Calculated properties

Nb2S5 (space group I4/mmm)
functional: PBEsol
unit cell volume (Z = 2): 471.1 Å³

NaCdCO3F (space group P-6m2)
functional: r²SCAN
unit cell volume (7 atoms): 91.94 Å³